We ran r2SCAN on BaLaAuO3 [Cmcm] and found that its mean Ba Bader volume is 27.5 Å3, its mean La Bader volume is 18.9 Å3, its mean Au Bader volume is 26.6 Å3 and its mean O Bader volume is 16.5 Å3.
We ran HSE06 on V<sub>3</sub>NaK<sub>2</sub>F<sub>12</sub> [R-3] and found that its theoretical VBM–CBM gap is 3.23 eV.